Q: What does r2SCAN give for 6H-perovskite Ir$_{2}$MgBa$_{3}$O$_{9}$?
A: The unit-cell volume is 407.4 Å³, the number of atoms in the cell is 30 and the volume per atom is 13.58 Å³.

Task: estimate the SevenNet-0+D3(BJ) (machine-learned potential) result for ordered Sb$_{2}$S$_{1.5}$Se$_{1.5}$ [Pmn2$_{1}$, orthorhombic].
Answer: unit-cell volume (20 atoms) 494.2 Å³ and volume per atom 24.71 Å³

Task: estimate the r2SCAN+U result for OsCuO$_{3}$ [C2/m, monoclinic].
Answer: unit-cell volume 281.0 Å³ and number of atoms in the cell 20

Task: estimate the r2SCAN-L result for A15 niobium-tin [Pm$\bar{3}$n, cubic].
Answer: unit-cell volume (8 atoms) 149.9 Å³

Q: What does HSEsol give for SnZnCa [P6$_{3}$/mmc, hexagonal]?
A: The unit-cell volume (Z = 2) is 146.9 Å³.

Q: What does r2SCAN give for NiTaSi [R$\bar{3}$m, rhombohedral]?
A: The unit-cell volume (hexagonal axes, 18 atoms) is 270.2 Å³.

Q: What does r2SCAN give for AgCoTi$_{2}$ [P4/mmm, tetragonal]?
A: The unit-cell volume is 60.88 Å³ and the number of formula units Z is 1.

Task: estimate the PBEsol result for VN [Fm-3m].
Answer: unit-cell volume 67.56 Å³ and number of formula units Z 4